Compound, Symmetry, Functional, Isochoric heat capacity CV at T = 50 K [J/(mol K)], Isochoric heat capacity CV at T = 100 K [J/(mol K)], Isochoric heat capacity CV at T = 200 K [J/(mol K)], Isochoric heat capacity CV at T = 298 K [J/(mol K)], Isochoric heat capacity CV at T = 600 K [J/(mol K)], Isochoric heat capacity CV at T = 1000 K [J/(mol K)]
ZnRuTeO6, "P4_2nm, #102", r2SCAN, 17.1, 59.4, 127.8, 166.5, 206.1, 217.8